First-principles data

1. orthorhombic HNaO, n-type carriers: HSE06 + spin-orbit coupling max. power factor/τ (T = 300 K) 3.0 ×10¹⁰ W/(m K² s), max. power factor/τ (T = 600 K) 8.2 ×10¹⁰ W/(m K² s), max. power factor/τ (T = 900 K) 15 ×10¹⁰ W/(m K² s)
2. Ge3S14Y6 (P3), n-type carriers: r2SCAN + spin-orbit coupling max. power factor/τ (T = 300 K) 9.2 ×10¹⁰ W/(m K² s), max. power factor/τ (T = 600 K) 15 ×10¹⁰ W/(m K² s), max. power factor/τ (T = 900 K) 19 ×10¹⁰ W/(m K² s)